DFT results

Compound; Space group; System; Theory; Remark; Result
SrRuO3; Cmcm; -; r2SCAN shifted to the HSE06 gap; -; "calculated offset of the absorption onset above the band gap 0.03 eV; α at 589 nm (direct transitions only) 10 per μm; maximum theoretical PV efficiency for a 0.5-micrometer-thick absorber (direct absorption only) 23.0 %"
zinc-blende CdTe; -; Pt_Cd center, 1 in every 16 substituted; r2SCAN; doubtful; "cell spin magnetic moment 0.248 Bohr magnetons; highest spin magnetic moment among all atomic sites 0.088 Bohr magnetons"
Pt(Se0.243S0.757)2; P-3m1; randomly substituted solid solution; HSE06; -; "calculated SOC-corrected band gap 0.99 eV; calculated direct gap E_g^dir 1.53 eV"
NaAg2SbCl8; P-1; 121Sb Mössbauer spectrum; r2SCAN+rVV10; -; "δ_IS (Sb, rel. to InSb) 2.65 mm/s; Mössbauer quadrupole coupling of antimony -1.09 mm/s; EFG tensor eigenvalue V_zz for Sb 2.49 ×10²¹ V/m²; EFG asymmetry parameter η at the Sb site 0.93"
cubic double perovskite Sr2AlSbO6; -; -; r2SCAN+rVV10; -; bulk modulus K 182 GPa
orthorhombic PF3; Ama2; under biaxial strain of +0.75% in the (100) plane; rev-vdW-DF2; -; "energy relative to the unstrained structure -0.310 meV per atom; mean in-plane stress (negative in compression) 0.131 GPa"
hexagonal La3AgGeS7; P6_3; 300 K; r2SCAN; -; "phonon thermal conductivity 2.2 W/m·K; lattice thermal conductivity without isotope scattering 2.2 W/m·K; lattice thermal conductivity at a grain size of 100 nm 1.6 W/m·K; lattice contribution to the thermal diffusivity 1.3 mm²/s; C_V per unit volume 1.63 MJ/(m³ K); heat-capacity-weighted relative anharmonic linewidth (% of phonon frequency) 1.9"
BaLaNi2Ge4; Amm2; -; r2SCAN; -; "unscreened free-carrier plasma energy ħω_p 4.15 eV; minimum unscreened ħω_p over polarizations 2.85 eV; lowest plasmon energy 12.62 eV; absorptance averaged over the solar spectrum in the opaque limit 48 %; visible light transmittance of a 10 nm film 35 %; hyperbolic bandwidth 0.00 eV"
NdRhIn5; P4/mmm; -; r2SCAN; -; "average QTAIM atomic volume of Nd 21.1 Å^3; average QTAIM atomic volume of Rh 21.6 Å^3; average QTAIM atomic volume of In 24.3 Å^3"
Mn2Rh2BiSb; P-4m2; -; mBEEF; -; total magnetic moment per atom 1.3 μB per atom
tetragonal LaPdAsO; P4/nmm; -; r2SCAN; -; calculated E_g 0.0 eV
MgCd4Se5; R3m; -; r2SCAN+rVV10 shifted to the HSE06 gap; -; "calculated offset of the absorption onset above the band gap 0.04 eV; direct absorption edge (α = 10 μm⁻¹) 3.10 eV; α at 589 nm (direct transitions only) 4.2 per μm; maximum theoretical PV efficiency for a 0.5-micrometer-thick absorber (direct absorption only) 25.9 %"
orthorhombic SrIrIn4; Cmcm; -; r2SCAN; -; "average QTAIM atomic volume of Sr 19.6 Å^3; average QTAIM atomic volume of Ir 26.1 Å^3; average QTAIM atomic volume of In 25.2 Å^3"
rhombohedral K4CdBr6; R-3c; K_i⁰ center, 44-atom cell, chemical potentials of the pure elements; PBEsol; -; formation energy E_f 0.2 eV
zinc-blende BeTe (110)/cubic BN (110) heterojunction; -; -; r2SCAN+rVV10 with HSE06 band edges; -; "VBO (BeTe relative to BN) 3.06 eV; CBO (BeTe relative to BN) -0.35 eV"
monoclinic HfSSe; P2_1/m; -; r2SCAN+rVV10; -; "density ρ 6.686 g/cm3; mean nearest-neighbor separation 2.578 Å; cell length a 6.099 Å; unit-cell edge length b 3.691 Å; c-axis length 6.388 Å; β (conventional cell) 90.73 degrees"